DFT results

compound & space group & method & electronic permittivity by r2SCAN \\
\hline
Ba$_{2}$CaLi$_{2}$N$_{6}$Si$_{2}$Sr & No. 15 & r2SCAN & 5.21 \\
CsCuSe$_{3}$Zr & No. 63 & r2SCAN & 8.32 \\
Sr$_{2}$Ga$_{2}$F$_{10}$·H$_{2}$O & No. 64 & r2SCAN & 2.21 \\